According to r2SCAN+rVV10, C7H6N2O8 in C2 has a ΔE(VB1–VB2) of 0.18 eV.